W3NbS3Se5 (space group #6) by GFN1-xTB (tight binding) -> volume of the unit cell (12 atoms) 213.7 Å³, volume per atom 17.80 Å³
Ru3Ba12O17 (space group #71) by DFT-r2SCAN -> volume of the unit cell 1159 Å³, number of formula units Z 2
SnTiZrTe6 (space group #156) by rVV10 -> volume of the unit cell 280.1 Å³, number of formula units Z 1, volume per atom 31.12 Å³
AlAg3 (space group #225) by EAM (force field) -> volume of the unit cell (16 atoms) 283.8 Å³, volume per atom 17.73 Å³
Al3GaSc2 (space group #166) by DFT-HSE06 -> volume of the unit cell (hexagonal axes) 320.7 Å³, number of formula units Z 3
Cd16Ge15RuN32 (space group #1) by r²SCANh -> volume of the unit cell 837.1 Å³, number of atoms in the cell 64
Mo2Ti (space group #227) by EAM (force field) -> volume of the unit cell 421.9 Å³, number of formula units Z 8
InTeCl (space group #6) by optB86b-vdW -> volume of the unit cell (12 atoms) 395.5 Å³
Pd2PtIn (space group #123) by SOGGA11 -> volume of the unit cell 65.73 Å³, number of formula units Z 1, volume per atom 16.43 Å³
PdZrSi (space group #62) by PET-MAD-S 1.6+D3(BJ) (machine-learned potential) -> volume of the unit cell 193.9 Å³, number of formula units Z 4
Bi3Li12Sb (space group #44) by SevenNet-l3i5 (machine-learned potential) -> volume of the unit cell 670.1 Å³, number of formula units Z 2
Ga2BeTe4 (space group #82) by PET-OMat-S+D3(BJ) (machine-learned potential) -> volume of the unit cell (14 atoms) 390.1 Å³
CrRh3 (space group Pm-3m) by DFT-r2SCAN -> volume of the unit cell (Z = 1) 54.20 Å³
Pb4TaSc (space group #22) by PET-OMAD-S (machine-learned potential) -> volume of the unit cell 572.0 Å³, number of atoms in the cell 24
LuMgPd2 (space group P4/mmm) by DFT-r2SCAN -> volume of the unit cell (Z = 1) 71.80 Å³
Ga2AlPAs2 (space group P3m1) by OFR2 -> volume of the unit cell (6 atoms) 130.1 Å³